First-principles data

* intermetallic HfZrIn (space group P63/mmc): PET-OMAD-S (machine-learned potential) shear modulus (Hill average) 48.06 GPa, Young's modulus (Hill average) 124.8 GPa, elastic constant C11 177.0 GPa, elastic constant C12 91.67 GPa, elastic constant C13 48.77 GPa, elastic constant C33 196.6 GPa
* intermetallic Mo2PtNi (space group Pmmm): MACE-MPA-0 (machine-learned potential) shear modulus (Hill average) 103.6 GPa, Young's modulus (Hill average) 274.2 GPa, Poisson's ratio (Hill average) 0.323, longitudinal speed of sound in a polycrystal 5.555 km/s, transverse speed of sound in a polycrystal 2.841 km/s, elastic Debye temperature 389.4 K
* IrSF (space group P3m1): SevenNet-l3i5+D3(BJ) (machine-learned potential) shear modulus (Hill average) 14.09 GPa, Young's modulus (Hill average) 38.84 GPa, elastic constant C11 131.2 GPa, elastic constant C12 90.40 GPa, elastic constant C13 24.91 GPa, elastic constant C33 44.55 GPa
* Sc4Rh8Zn2CdGa (space group I4/mmm): PET-MAD-S 1.6 (machine-learned potential) shear modulus (Hill average) 75.30 GPa, Young's modulus (Hill average) 194.5 GPa, highest zone-centre vibration of the computed cell 283.1 cm⁻¹, energy of mixing from Sc2Rh4ZnGa and Sc2Rh4ZnCd in the P4/mmm structure -5.729 meV/atom, Poisson's ratio (Hill average) 0.292, longitudinal speed of sound in a polycrystal 5.322 km/s
* intermetallic Ta5WCo4 (space group P4/mmm): PET-OMat-S (machine-learned potential) shear modulus (Hill average) 61.73 GPa, Young's modulus (Hill average) 168.1 GPa, elastic constant C11 280.5 GPa, elastic constant C12 177.5 GPa, elastic constant C13 166.4 GPa, elastic constant C33 247.7 GPa
* titanium indium carbide Ti6In2C (space group P4/mmm): MACE-MPA-0 (machine-learned potential) shear modulus (Hill average) 55.85 GPa, Young's modulus (Hill average) 142.8 GPa, elastic constant C11 161.9 GPa, elastic constant C12 82.27 GPa, elastic constant C13 87.39 GPa, elastic constant C33 132.6 GPa
* calcium indium phosphide CaIn2P2 (space group R-3m): DFT-PBEsol shear modulus (Hill average) 36.63 GPa, Young's modulus (Hill average) 91.04 GPa, elastic constant C11 117.2 GPa, elastic constant C12 28.74 GPa, elastic constant C13 32.96 GPa
* Cd2HgZnSe3S (space group Pmm2): DFT-PBEsol shear modulus (Hill average) 18.09 GPa, Young's modulus (Hill average) 49.01 GPa, highest zone-centre vibration of the computed cell 265.8 cm⁻¹, energy of mixing from Cd2HgZnSe4 and Cd2HgZnS4 in the Pmm2 structure 2.981 meV/atom, Poisson's ratio (Hill average) 0.355, longitudinal speed of sound in a polycrystal 3.624 km/s
* sodium lithium titanium sulfide NaLiTi2S4 (space group P2/m), 1/1 superlattice: SevenNet-l3i5 (machine-learned potential) shear modulus (Hill average) 32.82 GPa, Young's modulus (Hill average) 83.50 GPa, Poisson's ratio (Hill average) 0.272, longitudinal speed of sound in a polycrystal 5.882 km/s, transverse speed of sound in a polycrystal 3.291 km/s, elastic Debye temperature 420.9 K
* CsIF6 (space group R-3m): DFT-PBEsol shear modulus (Hill average) 5.34 GPa, Young's modulus (Hill average) 13.91 GPa, elastic constant C11 23.66 GPa, elastic constant C12 9.77 GPa, elastic constant C13 4.89 GPa
* KLaSi2O6 (space group Fm-3m): DFT-PBEsol shear modulus (Hill average) 152.2 GPa, Young's modulus (Hill average) 373.8 GPa, Poisson's ratio (Hill average) 0.228, longitudinal speed of sound in a polycrystal 8.757 km/s, transverse speed of sound in a polycrystal 5.200 km/s
* Y5AsSe4 (space group Immm): MACE-MPA-0 (machine-learned potential) shear modulus (Hill average) 39.88 GPa, Young's modulus (Hill average) 101.8 GPa, Poisson's ratio (Hill average) 0.277, longitudinal speed of sound in a polycrystal 4.753 km/s, transverse speed of sound in a polycrystal 2.639 km/s, elastic Debye temperature 302.4 K